According to r2SCAN shifted to the HSE06 gap, Ba3HoRu2O9 (P63/mmc) (remark: 4f levels left out) has a calculated offset of the absorption onset above the band gap of 0.10 eV, an energy at which direct absorption first reaches 10 per micrometre of 1.89 eV, an absorption coefficient at 589 nm from direct transitions of 3.4 per μm and an ideal solar cell efficiency η (thickness L = 0.5 μm, direct absorption) of 25.9 %.

According to r2SCAN shifted to the HSE06 gap, C$_{3}$MnN$_{3}$Na (R$\bar{3}$, No. 148) has a calculated offset of the absorption onset above the band gap of 0.07 eV, an energy at which direct absorption first reaches 10 per micrometre of 2.47 eV, an absorption coefficient at 589 nm from direct transitions of 0.00 per μm and an ideal solar cell efficiency η (thickness L = 0.5 μm, direct absorption) of 17.6 %.

At the r2SCAN+rVV10 shifted to the HSE06 gap level, Br$_{2}$OSn$_{2}$ (C2/m, No. 12) shows a calculated offset of the absorption onset above the band gap of 0.21 eV, an energy at which direct absorption first reaches 10 per micrometre of 2.66 eV, an absorption coefficient at 589 nm from direct transitions of 0.00 per μm and an ideal solar cell efficiency η (thickness L = 0.5 μm, direct absorption) of 13.8 %.

At the r2SCAN shifted to the HSE06 gap+SOC level, 3R-tungsten(IV) selenide shows a calculated offset of the absorption onset above the band gap of 0.35 eV, an energy at which direct absorption first reaches 10 per micrometre of 2.20 eV, an absorption coefficient at 589 nm from direct transitions of 5.4 per μm and an ideal solar cell efficiency η (thickness L = 0.5 μm, direct absorption) of 21.3 %.

According to r2SCAN+U shifted to the HSE06 gap, Ra3VO5 (I4/mcm) has a calculated offset of the absorption onset above the band gap of 0.98 eV, an energy at which direct absorption first reaches 10 per micrometre of 5.85 eV, an absorption coefficient at 589 nm from direct transitions of 0.00 per μm and an ideal solar cell efficiency η (thickness L = 0.5 μm, direct absorption) of 1.2 %.

At the r2SCAN shifted to the HSE06 gap+SOC level, Tl2NpTa3O12 (R-3m) shows a calculated offset of the absorption onset above the band gap of 0.36 eV, an energy at which direct absorption first reaches 10 per micrometre of 3.87 eV, an absorption coefficient at 589 nm from direct transitions of 0.00 per μm and an ideal solar cell efficiency η (thickness L = 0.5 μm, direct absorption) of 9.2 %.

At the r2SCAN+U shifted to the HSE06 gap level, Mn$_{3}$O$_{8}$Pa$_{2}$ (C2/m, No. 12) shows a calculated offset of the absorption onset above the band gap of 0.11 eV, an energy at which direct absorption first reaches 10 per micrometre of 3.31 eV, an absorption coefficient at 589 nm from direct transitions of 0.00 per μm and an ideal solar cell efficiency η (thickness L = 0.5 μm, direct absorption) of 8.0 %.

At the r2SCAN+U shifted to the HSE06 gap level, MgO$_{10}$V$_{4}$ (Pmm2, No. 25) shows a calculated offset of the absorption onset above the band gap of 0.46 eV, an energy at which direct absorption first reaches 10 per micrometre of 3.96 eV, an absorption coefficient at 589 nm from direct transitions of 1.2 per μm and an ideal solar cell efficiency η (thickness L = 0.5 μm, direct absorption) of 8.4 %.

According to r2SCAN shifted to the HSE06 gap, GaPt$_{2}$SbZr$_{2}$ (I$\bar{4}$2d, No. 122) has a calculated offset of the absorption onset above the band gap of 0.25 eV, an energy at which direct absorption first reaches 10 per micrometre of 2.14 eV, an absorption coefficient at 589 nm from direct transitions of 8.6 per μm and an ideal solar cell efficiency η (thickness L = 0.5 μm, direct absorption) of 24.1 %.

At the r2SCAN+rVV10 shifted to the HSE06 gap level, AsGa$_{3}$Se$_{2}$Te (Cm, No. 8) shows a calculated offset of the absorption onset above the band gap of 0.73 eV, an energy at which direct absorption first reaches 10 per micrometre of 2.63 eV, an absorption coefficient at 589 nm from direct transitions of 2.5 per μm and an ideal solar cell efficiency η (thickness L = 0.5 μm, direct absorption) of 17.9 %.

At the r2SCAN+U shifted to the HSE06 gap level, CsMoF6 (Immm) shows a calculated offset of the absorption onset above the band gap of 3.54 eV, an energy at which direct absorption first reaches 10 per micrometre of 5.82 eV, an absorption coefficient at 589 nm from direct transitions of 0.00 per μm and an ideal solar cell efficiency η (thickness L = 0.5 μm, direct absorption) of 0.3 %.

At the r2SCAN+U shifted to the HSE06 gap level, AuU(PO4)2 (C2/m) shows a calculated offset of the absorption onset above the band gap of 0.09 eV, an energy at which direct absorption first reaches 10 per micrometre of 2.83 eV, an absorption coefficient at 589 nm from direct transitions of 0.00 per μm and an ideal solar cell efficiency η (thickness L = 0.5 μm, direct absorption) of 10.1 %.